Computed values

formula  space group  case  functional  remark  surface χ (semilocal DFT) [eV]  surface ionization potential (semilocal DFT) [eV]  measured
Na2ZnSiO4 (010) surface  Pc, #7  -  r2SCAN meta-GGA  -  2.00  5.88  -
Ba3AlO3NHF (011) surface  Pnma, #62  -  r2SCAN+rVV10  about 1.3 eV more on a face of like energy  -0.94  2.94  -
rock-salt PbSe (100) surface  Fm-3m, #225  -  r2SCAN+rVV10  -  3.85  4.43  PbSe (Fm-3m): surface electron affinity = 4.2 eV
HgGaS2Cl  I-42d  (001) surface  r2SCAN+rVV10  -  5.45  7.29  -
ZrMo2O8 (001) surface  C2/m, #12  -  r2SCAN+rVV10  -  5.79  9.03  -